r2SCAN+rVV10 gives I4_1/amd WB(001) on a Pnma Li3PO4(100) substrate (remark: this method failed a lab check: work of separation) a work of separation of 0.87 J m-2.

r2SCAN+rVV10 gives Fm-3m NbN(100) on a P-6m2 WN(10-10) substrate a work of separation of 2.40 J m-2, a closest atomic contact across the interface of 2.14 Å and a junction contact potential of -2.17 eV.

r2SCAN+rVV10 predicts that Pm-3m LaCd(110) on a F-43m ScPdSb(110) substrate (remark: this method failed a lab check: work of separation) has a work of separation of 1.95 J m-2.

r2SCAN+rVV10 gives P63/mmc Lu(10-10) on P-4m2 AlInP2(100) [zincblende (110)] (remark: this method failed a lab check: work of separation) a work of separation of 2.48 J m-2.